## MgZnSeS (P1)
HSE06 results
unit cell volume (8 atoms): 179.5 Å³

## TaNb2WC2 (P3m1)
PBE results
unit cell volume (12 atoms): 164.4 Å³

## Ge1 Ni1 Pt1 Si1 (Pm)
MACE-MPA-0 (machine-learned potential) results
unit cell volume: 115.8 Å³
number of atoms in the cell: 8

## In2PbF4 (I4/mmm)
rVV10 results
unit cell volume: 276.9 Å³
number of atoms in the cell: 14
volume per atom: 19.78 Å³

## Nb2Fe (P-3m1)
HSE06 results
remark: doubtful: a missing or small moment may come from starting with too little spin, or none
unit cell volume: 91.18 Å³
number of formula units Z: 2

## vanadium platinum silicide (VPt$_{2}$Si$_{3}$) (P$\bar{4}$m2)
r2SCAN results
unit cell volume (6 atoms): 96.28 Å³
volume per atom: 16.05 Å³

## 15R-zinc sulphide
PBEsol results
unit cell volume (hexagonal axes): 577.2 Å³
number of atoms in the cell: 30

## silver niobium chloride (Ag$_{3}$NbCl$_{8}$) (C222)
r²SCAN+rVV10 results
unit cell volume: 609.8 Å³
number of formula units Z: 2
volume per atom: 25.41 Å³

## CaIrS2O (Cmcm)
r2SCAN results
unit cell volume: 326.3 Å³
number of formula units Z: 4
volume per atom: 16.31 Å³

## cesium silver chloride (CsAgCl$_{2}$) (Cccm)
r2SCAN results
unit cell volume: 518.2 Å³
number of formula units Z: 4
volume per atom: 32.39 Å³

## magnesium zinc oxide (MgZn$_{3}$O$_{4}$) (Pm)
PBEsol+U results
unit cell volume (8 atoms): 90.59 Å³
volume per atom: 11.32 Å³

## CsAu3 (Pmmm)
r2SCAN results
unit cell volume (4 atoms): 134.4 Å³

## silver rhodium copper silicide (AgRhCuSi) (F$\bar{4}$3m)
r²SCAN+SOC results
unit cell volume: 215.9 Å³
number of formula units Z: 4
volume per atom: 13.50 Å³

## Cs2CuO3 (C2/c)
r²SCAN+rVV10 results
unit cell volume (24 atoms): 559.4 Å³
volume per atom: 23.31 Å³

## V2WC2 (R3m)
r2SCAN results
unit cell volume (hexagonal axes): 158.0 Å³
number of formula units Z: 3

## Rb2BaHfGe2O8 (P-3m1)
r2SCAN results
unit cell volume (14 atoms): 218.1 Å³
volume per atom: 15.58 Å³

## ZnTe (zinc telluride) (P4$_{2}$/mnm)
r2SCAN results
unit cell volume: 240.7 Å³
number of atoms in the cell: 8

## Al2 O11 Si3 Sn1 (P1)
r²SCAN+D3(BJ) results
unit cell volume: 224.9 Å³
number of formula units Z: 1
volume per atom: 13.23 Å³

## Ba3Gd2Co2O10 (P321)
r2SCAN results
unit cell volume: 327.4 Å³
number of formula units Z: 1

## barium copper antimonide (BaCu$_{2}$Sb$_{2}$) (P4/nmm)
r2SCAN results
unit cell volume: 236.0 Å³
number of formula units Z: 2

## TiO$_{2}$ (titanium dioxide) (I4$_{1}$/amd)
GFN1-xTB (tight binding) results
unit cell volume (Z = 4): 254.3 Å³

## ZrIrAuZn intermetallic (I$\bar{4}$m2)
vdW-DF-cx results
unit cell volume (Z = 2): 129.0 Å³

## CuAgZn$_{6}$ intermetallic (Pmm2)
r2SCAN results
unit cell volume (Z = 1): 111.8 Å³

## Y$_{2}$PtZn intermetallic (P4/mmm)
r2SCAN results
unit cell volume: 87.53 Å³
number of atoms in the cell: 4
volume per atom: 21.88 Å³

## silver gold iodide (AgAu$_{2}$I$_{3}$) (C222$_{1}$)
r²SCAN+rVV10 results
unit cell volume (Z = 4): 789.4 Å³

## K3Zr8O8N4 (P-3m1)
r2SCAN results
unit cell volume (Z = 1): 323.4 Å³
volume per atom: 14.06 Å³

## LiMgAuSn intermetallic (F$\bar{4}$3m)
r2SCAN results
unit cell volume (16 atoms): 291.7 Å³

## Cu2CdSiTe4 (Fmm2)
PBEsol+D3(BJ) results
unit cell volume: 840.0 Å³
number of atoms in the cell: 32
volume per atom: 26.25 Å³

## silver titanium sulfide (AgTi$_{2}$S$_{4}$) (Fd$\bar{3}$m)
r2SCAN results
unit cell volume: 1095 Å³
number of formula units Z: 8

## IrB (iridium monoboride) (Cmcm)
PBEsol results
unit cell volume: 81.72 Å³
number of formula units Z: 4

## Ga2Al2Te3Se (P3m1)
r²SCAN+rVV10 results
unit cell volume: 233.4 Å³
number of formula units Z: 1

## YAG (Y3Al5O12) (Ia-3d)
HSEsol results
unit cell volume (Z = 8): 1691 Å³